Calculated properties

When Sc3Zr2 [C2/c] is calculated with r²SCAN, the energy above hull (E_hull) is 19 meV per atom, the atomisation energy per atom is 4.68 eV per atom, the Fermi-level density of states is 1.40 per eV per atom, the bare Sommerfeld coefficient is 16.55 mJ/(mol K²) and the density is 4.39 g/cm3.
When CaZn3Ga2 [Immm] is calculated with r²SCAN, the energy above hull (E_hull) is 101 meV per atom, the atomisation energy per atom is 2.29 eV per atom, the Fermi-level density of states is 0.24 per eV per atom, the bare Sommerfeld coefficient is 3.42 mJ/(mol K²) and the density is 5.69 g/cm3.
We ran r²SCAN on Mn5Sb [Cmmm] and found that its energy above hull (E_hull) is 34 meV per atom, its atomisation energy per atom is 3.17 eV per atom, its Fermi-level density of states is 0.65 per eV per atom, its bare Sommerfeld coefficient is 9.18 mJ/(mol K²), its density is 6.97 g/cm3 and its formation energy with SOC is -0.053 eV per atom.
We ran r²SCAN on AlAuTi2 [P4/mmm] and found that its energy above hull (E_hull) is 0.0 meV per atom, its atomisation energy per atom is 4.61 eV per atom, its Fermi-level density of states is 0.52 per eV per atom, its bare Sommerfeld coefficient is 4.92 mJ/(mol K²), its density is 8.13 g/cm3 and its formation energy with SOC is -0.547 eV per atom.
When Ir5CoSc2B2 [P4/mbm] is calculated with r²SCAN, the energy above hull (E_hull) is 17 meV per atom, the atomisation energy per atom is 6.83 eV per atom, the Fermi-level density of states is 0.26 per eV per atom, the bare Sommerfeld coefficient is 6.1 mJ/(mol K²), the density is 14.24 g/cm3 and the formation energy with SOC is -0.734 eV per atom.
When Pt6Pd5Sc [Immm] is calculated with r²SCAN, the energy above hull (E_hull) is 24 meV per atom, the atomisation energy per atom is 5.26 eV per atom, the Fermi-level density of states is 1.30 per eV per atom, the bare Sommerfeld coefficient is 36.7 mJ/(mol K²), the density is 15.8 g/cm3 and the formation energy with SOC is -0.367 eV per atom.
When Sn8Ag2Ir [P-1] is calculated with r²SCAN, the energy above hull (E_hull) is 132 meV per atom, the atomisation energy per atom is 3.49 eV per atom, the Fermi-level density of states is 0.40 per eV per atom, the bare Sommerfeld coefficient is 10.4 mJ/(mol K²), the density is 7.94 g/cm3 and the formation energy with SOC is 0.056 eV per atom.
We ran r²SCAN on Sc3TiCo4 [P4/mmm] and found that its energy above hull (E_hull) is 3 meV per atom, its atomisation energy per atom is 4.79 eV per atom, its Fermi-level density of states is 0.36 per eV per atom, its bare Sommerfeld coefficient is 6.80 mJ/(mol K²) and its density is 5.83 g/cm3.
When LaMgCo [Cmcm] is calculated with r²SCAN, the energy above hull (E_hull) is 77 meV per atom, the atomisation energy per atom is 3.48 eV per atom, the Fermi-level density of states is 0.43 per eV per atom, the bare Sommerfeld coefficient is 3.03 mJ/(mol K²) and the density is 5.04 g/cm3.
We ran r²SCAN on Pt3RuLa2Ge4 [P-4m2] and found that its energy above hull (E_hull) is 0.0 meV per atom, its atomisation energy per atom is 5.65 eV per atom, its Fermi-level density of states is 0.36 per eV per atom, its bare Sommerfeld coefficient is 8.5 mJ/(mol K²), its density is 10.9 g/cm3 and its formation energy with SOC is -0.969 eV per atom.
When Ga2NiCo2 [Cmcm] is calculated with r²SCAN, the energy above hull (E_hull) is 54 meV per atom, the atomisation energy per atom is 4.15 eV per atom, the Fermi-level density of states is 0.47 per eV per atom, the bare Sommerfeld coefficient is 5.60 mJ/(mol K²) and the density is 8.99 g/cm3.
We ran r²SCAN on YZr2Rh [P4mm] and found that its energy above hull (E_hull) is 122 meV per atom, its atomisation energy per atom is 5.61 eV per atom, its Fermi-level density of states is 0.90 per eV per atom, its bare Sommerfeld coefficient is 8.52 mJ/(mol K²) and its density is 6.99 g/cm3.